First-principles data

At the r2SCAN meta-GGA level, MgSn₃ in P6₃/mmc shows an interband ε2 (3 eV) of 7.8 and an interband ε2 (5 eV) of 1.7.
According to r2SCAN meta-GGA, BaPdCuIn in R3m has an interband ε2 (0.5 eV) of 36, an interband ε2 (0.75 eV) of 29, an interband ε2 (1 eV) of 16, an interband ε2 (1.25 eV) of 10, an interband ε2 (1.5 eV) of 6.9 and an interband ε2 (2 eV) of 6.8.
At the r2SCAN meta-GGA level, WFeRu₂ in P4/mmm shows an interband ε2 (0.5 eV) of 87, an interband ε2 (0.75 eV) of 61, an interband ε2 (1 eV) of 53, an interband ε2 (1.25 eV) of 48, an interband ε2 (1.5 eV) of 48 and an interband ε2 (2 eV) of 43.
At the r2SCAN meta-GGA level, BaAg₆Ga₂ in P4/mmm shows an interband ε2 (3 eV) of 5.5 and an interband ε2 (5 eV) of 4.0.
According to r2SCAN meta-GGA, MoNi₃Pd₃ in P6₃/m has an interband ε2 (3 eV) of 18 and an interband ε2 (5 eV) of 6.4.
According to r2SCAN meta-GGA, Sc₈As₃SeS₄ in R3̄m has an interband ε2 (0.5 eV) of 31, an interband ε2 (0.75 eV) of 9.9, an interband ε2 (1 eV) of 4.6, an interband ε2 (1.25 eV) of 2.8, an interband ε2 (1.5 eV) of 2.7 and an interband ε2 (2 eV) of 4.2.
According to r2SCAN meta-GGA, Ca₃Mg₉Zn₂ in Immm has an interband ε2 (0.5 eV) of 108, an interband ε2 (0.75 eV) of 56, an interband ε2 (1 eV) of 40, an interband ε2 (1.25 eV) of 20, an interband ε2 (1.5 eV) of 15 and an interband ε2 (2 eV) of 9.5.
According to r2SCAN meta-GGA, CaCu₄Ga in P6̄m2 has an interband ε2 (0.5 eV) of 15, an interband ε2 (0.75 eV) of 44, an interband ε2 (1 eV) of 46, an interband ε2 (1.25 eV) of 26, an interband ε2 (1.5 eV) of 14 and an interband ε2 (2 eV) of 6.7.
At the r2SCAN meta-GGA level, La₂Ir₂In in C2/c shows an interband ε2 (0.5 eV) of 59, an interband ε2 (0.75 eV) of 36, an interband ε2 (1 eV) of 31, an interband ε2 (1.25 eV) of 28, an interband ε2 (1.5 eV) of 25 and an interband ε2 (2 eV) of 18.
According to r2SCAN meta-GGA, Ca2PdAuN in P4/mmm has an interband ε2 (0.5 eV) of 34, an interband ε2 (0.75 eV) of 17, an interband ε2 (1 eV) of 8.7, an interband ε2 (1.25 eV) of 7.7, an interband ε2 (1.5 eV) of 8.2 and an interband ε2 (2 eV) of 17.
According to r2SCAN meta-GGA, Ca₂Zn₃Ga in Fmmm has an interband ε2 (0.5 eV) of 64, an interband ε2 (0.75 eV) of 30, an interband ε2 (1 eV) of 32, an interband ε2 (1.25 eV) of 32, an interband ε2 (1.5 eV) of 24 and an interband ε2 (2 eV) of 9.0.
At the r2SCAN meta-GGA level, ZrWGe in Pnma shows an interband ε2 (0.5 eV) of 67, an interband ε2 (0.75 eV) of 44, an interband ε2 (1 eV) of 35, an interband ε2 (1.25 eV) of 26, an interband ε2 (1.5 eV) of 21 and an interband ε2 (2 eV) of 20.
According to r2SCAN meta-GGA, MgNb₄Ir₅ in P4/mmm has an interband ε2 (3 eV) of 23 and an interband ε2 (5 eV) of 13.
At the r2SCAN meta-GGA level, Mg₄NiRh₃ in R3̄m shows an interband ε2 (0.5 eV) of 30, an interband ε2 (0.75 eV) of 20, an interband ε2 (1 eV) of 13, an interband ε2 (1.25 eV) of 13, an interband ε2 (1.5 eV) of 19 and an interband ε2 (2 eV) of 15.
According to r2SCAN meta-GGA, Cu5Si2S7 in Cc has an interband ε2 (0.5 eV) of 14, an interband ε2 (0.75 eV) of 3.8, an interband ε2 (1 eV) of 1.8, an interband ε2 (1.25 eV) of 0.94, an interband ε2 (1.5 eV) of 0.54 and an interband ε2 (2 eV) of 0.73.
According to r2SCAN meta-GGA, Sr₂Eu(AsO₄)₂ in R3̄m has an interband ε2 (3 eV) of 0.44 and an interband ε2 (5 eV) of 0.10.